When SrNb2O4 [Pmmn] is calculated with the study of doping limits (r2SCAN, against HSE06's band edges), the p-type doping limit above the valence-band top is -1.81 eV and the n-type doping limit below the conduction-band bottom is 0.33 eV.